Simulation summary

Crystal & Symmetry & System & observed & Theory & Calculated band gap [eV] \\
\hline
TiO$_2$ (titanium(IV) oxide) & Ibam & - & TiO2 (phase not stated): band gap = 3.03 eV (0 K) & HSE06 & 5.12 \\
TlHHfF$_6$ & P1 & - & - & PBEsol & 5.70 \\
NiCo$_2$W & - & film, in (100) orientation,, thickness ≈ 9 Å, indexed as {110} in the underlying tetragonal cell, Fe substituted for the outermost Co & - & GAM & 0.00 \\
KPH$_2$S$_2$ & C2/c & - & - & r2SCAN & 3.86 \\
Mg$_2$Cs$_3$Cl$_7$ & I4/mmm & - & - & evGW0 & 8.28 \\
RhRu$_5$ (10$\bar{1}$0) surface & R32 & 6.7 Å thick layer & - & r²SCAN+D3(BJ) & 0.00 \\
NiMg$_3$O$_4$ & R$\bar{3}$m & - & - & r²SCAN+U & 3.94 \\
HgRaF$_5$ & Immm & - & - & HSE06 & 0.58 \\